At the r2SCAN+rVV10 level, NbSe₂ (0001)/trigonal SiO₂ (101̄0) shows a shortest distance across of 1.86 Å.

According to DFT (r2SCAN), irarsite (IrAsS) (space group P213) has a shear modulus of 123 GPa, a Young's modulus of 301 GPa, a Poisson ratio of 0.22, a density of 10.1 g/cm³, a hydrostatic bulk modulus of 182 GPa and a universal anisotropy index of 0.29. Experiment gives IrAsS (pyrite type, Pa-3) a density of 10.23 g/cm³ (298 K, X-ray density).

At the r2SCAN + SOC level, holes in Sr6Mg7H26 (space group C2/m) shows a Seebeck coefficient at 300 K (doping 1e+18 per cm³) of 640 μV/K, a Seebeck coefficient at 300 K (doping 1e+19 per cm³) of 441 μV/K, a Seebeck coefficient at 300 K (doping 1e+20 per cm³) of 244 μV/K and a Seebeck coefficient at 300 K (doping 1e+21 per cm³) of 51 μV/K.

According to r2SCAN + SOC, holes in the valence band of MoO₆Sr₂Zn (space group I4/m) has a Seebeck coefficient at 300 K (doping 1e+18 per cm³) of 729 μV/K, a Seebeck coefficient at 300 K (doping 1e+19 per cm³) of 530 μV/K, a Seebeck coefficient at 300 K (doping 1e+20 per cm³) of 334 μV/K and a Seebeck coefficient at 300 K (doping 1e+21 per cm³) of 151 μV/K.

According to DFT (r2SCAN), RhPt (space group Pmmn) has a field gradient Vzz (Rh) of -0.71 ×10²¹ V/m².

At the DFT (r2SCAN) level, full-Heusler HfRu₂Sn shows a rms displacement along one axis at 298 K (Ru) of 0.054 Å, a rms displacement along one axis at 298 K (Hf) of 0.054 Å and a rms displacement along one axis at 298 K (Sn) of 0.057 Å.

According to rVV10, C28H22O2S4 (space group P21/c) (remark: without LO-TO splitting) has a top optical phonon of 3158 cm⁻¹.

According to r2SCAN+rVV10, Pt₃Si (101̄)/RuO₂ (100) has a work of separation of 2.09 J/m², a shortest distance across of 1.65 Å and a contact potential of -0.68 eV.

At the hybrid DFT (HSE06) level, monoclinic rubidium dihydrogen orthophosphate (space group P2₁/m) shows a calculated least direct gap of 7.23 eV and a calculated band gap with spin-orbit coupling of 7.07 eV.

According to r2SCAN+U, nickel(II) metavanadate (space group C2/c) (evaluated at temperature T = 300 K) has a frequency below which heat is carried (50%) of 70 cm-1 and a frequency below which heat is carried (90%) of 341 cm-1.

At the MACE-MPA-0 (machine-learned potential) level, GePdZr (space group P6̄2m) shows a bulk modulus of 141 GPa.

At the r2SCAN with HSE06 band edges level, an interstitial H atom in Cu₃NbS₂Se₂ (space group Cmm2) shows a unpaired electrons (charge +1) of 0.00, a unpaired electrons (charge 0) of 1 and a unpaired electrons (charge -1) of 0.00.